{"formula": "anti-NiAs-type NbN", "xc": "DFT (LDA)", "cell volume [Å³]": 41.04, "number of formula units Z": 2}